DFT results

formula & space group & functional & result \\
\hline
W$_2$BiAuO$_8$ & I$\bar{4}$ & DFT (PBEsol) & lowest optical phonon at the zone centre (negative if imaginary) 48.27 cm⁻¹; mean electronic relative permittivity 6.380; long-wavelength refractive index (mean over directions) 2.526; birefringence (extraordinary less ordinary index) -0.113 \\
PdGeAs$_4$ & P2$_1$/c & DFT (r2SCAN) & mean interband ε2 from 800 to 2500 nm 33 \\